Within r²SCAN+rVV10, glassy In–Zn–Zr–O (22.1 at.% In, 9.7 at.% Zn, 8.5 at.% Zr and 59.8 at.% O) (remark: a learned potential made the glass) is found to have a density ρ of 6.23 g/cm³. ScSe [Cmcm, orthorhombic] was studied in r²SCAN+rVV10 (remark: elastically unstable), where its density ρ equals 4.59 g/cm³. Within PET-OMat-S (machine-learned potential), InGa2Sb3 [Imm2] is found to have a bulk modulus K of 41 GPa. Within HSE06 hybrid DFT, RaCrS₂ [P4/nmm, tetragonal] is found to have a calculated energy gap of 1.16 eV.